First-principles data

## ordered Mg<sub>0.25</sub>Hg<sub>0.75</sub>Se (space group I-42m, tetragonal)
HSE06 with spin–orbit coupling results
intrinsic charge-carrier density (n<sub>i</sub>, 600 K): 1.5e+16 per cm³
intrinsic charge-carrier density (n<sub>i</sub>, 900 K): 2.8e+17 per cm³

## GaPtNb (space group F-43m, cubic)
r²SCAN with spin–orbit coupling results
remark: The undoped crystal's own electrons and holes change the coefficient by 10 μV/K or more up to 10¹⁸ per cm³ at 600 K and up to 10¹⁹ at 900 K, and the second set's often at heavier doping and lower temperature too. Those values hang on the gap, and on giving electrons and holes the same relaxation time. HSE06 gives these bands a gap of 0.92 eV
intrinsic charge-carrier density (n<sub>i</sub>, 300 K): 1.1e+14 per cm³
intrinsic charge-carrier density (n<sub>i</sub>, 600 K): 1.5e+17 per cm³
intrinsic charge-carrier density (n<sub>i</sub>, 900 K): 2.5e+18 per cm³